First-principles data

We ran PBE0, of the electrons alone, at long wavelengths on Ca2Ga6O11 (Pnnm) and found that its Δn is 0.041 and its refr. index is 1.802.
When Sr₂CoTeO₆ (P2₁/c, #14) is calculated with HSE06, on the structure from r²SCAN+U, of the electrons alone, at long wavelengths, the Δn is 0.007 and the refr. index is 1.945.
We ran r²SCAN, of the electrons alone, at long wavelengths on Pb7Sb2F20 (C2/m) and found that its Δn is 0.041 and its refr. index is 1.783.
We ran r²SCAN+U, of the electrons alone, at long wavelengths on Cu2TiO3 (Pmmn) and found that its Δn is 0.106 and its refr. index is 2.801.